Computed values

formula	symmetry	system	functional	unscreened free-carrier plasma energy (r2SCAN meta-GGA, any SOC correction included) [eV]
HfZr2Pd3Pt6	P4/mmm	spin-orbit: if heavy	the bands' velocities (r2SCAN, with PBEsol's spin-orbit correction)	2.07
antifluorite diiridium phosphide	-	spin-orbit: if heavy	the bands' velocities (r2SCAN, with PBEsol's spin-orbit correction)	7.33